First-principles data

perovskite SmCrO3
functional: HSE06
T_Debye: 558 K

CaMgSi [Pnma]
functional: B3LYP
T_Debye: 496 K

H-phase Ti2CS
functional: r2SCANh
T_Debye: 786 K
expt.: Debye temperature 611 K (211 MAX phase, calorimetric)

chalcopyrite CuInS2
functional: HSE06
T_Debye: 289 K
expt.: Debye temperature 264 K (bulk)